First-principles data

compound & space group & method & result \\
\hline
Ca5Ti3F16 & R-3m & DFT (r2SCAN) & cell volume (hexagonal axes, Z = 3) 906.5 Å³ \\
Li2PbGeSe4 & I-42m & DFT (PBEsol) & cell volume 370.2 Å³; number of atoms in the cell 16 \\
ordered Mg$_{0.5}$Cd$_{0.25}$Zn$_{0.25}$Se & P4/mmm, no. 123 & SevenNet-l3i5 (machine-learned potential) & cell volume (8 atoms) 171.5 Å³; volume per atom 21.44 Å³ \\
rock-salt YP & Fm-3m & DFT (PBE) & cell volume (8 atoms) 181.9 Å³ \\
wadeite-type Rb$_2$HfSi$_3$O$_9$ & - & DFT (r2SCAN) & cell volume (Z = 2) 439.8 Å³; volume per atom 14.66 Å³ \\
GeSiO$_4$ & C2, no. 5 & DFT (PBE) & cell volume 390.3 Å³; number of formula units Z 4; volume per atom 16.26 Å³ \\
TiRuRhAl & F$\bar{4}$3m, no. 216 & PET-MAD-S 1.6 (machine-learned potential) & cell volume (Z = 4) 222.9 Å³ \\
LaYO3 & P-3m1 & PET-MAD-S 1.6 (machine-learned potential) & cell volume (Z = 2) 149.4 Å³ \\
lacunar spinel GaV$_4$Se$_8$ & F$\bar{4}$3m, no. 216 & HSE06+D3 & cell volume (52 atoms) 1032 Å³ \\
ZnGa$_2$SiN$_4$ & Pmm2, no. 25 & DFT (LDA) & cell volume 85.55 Å³; number of atoms in the cell 8 \\
Mg2HgBeTe4 & P3m1, No. 156 & WC & cell volume 246.7 Å³; number of atoms in the cell 8; volume per atom 30.83 Å³ \\
Y3PdAg2 & P-3m1 & DFT (r2SCAN) & cell volume (6 atoms) 137.9 Å³; volume per atom 22.98 Å³ \\
BaCuO$_6$I & P$\bar{3}$1c, no. 163 & DFT (r2SCAN) & cell volume (18 atoms) 267.6 Å³ \\
chalcopyrite silver gallium telluride & - & SevenNet-l3i5+D3(BJ) (machine-learned potential) & cell volume 483.0 Å³; number of formula units Z 4; volume per atom 30.19 Å³ \\
MnFe4O7 & C2/c & PBE+U & cell volume 661.4 Å³; number of atoms in the cell 48 \\
Ga$_2$BAs$_2$Sb & I$\bar{4}$m2, no. 119 & DFT (PBEsol) & cell volume 253.5 Å³; number of formula units Z 2 \\